Compound	Space group	Theory	Result
Ca$_2$YO$_3$	C2/m	DFT (r2SCAN)	cell volume V 329.3 Å³; number of formula units Z 4
MoRhPt$_2$Al$_4$	P4mm	DFT-PBEsol	unit cell volume (Z = 1) 113.1 Å³
NbGa	I4$_1$/amd	PET-OMAD-S (machine-learned potential)	volume of the conventional unit cell 260.3 Å³; number of formula units Z 8
CdTe	P3m1	DFT-PBEsol	unit cell volume 683.4 Å³; number of atoms in the cell 20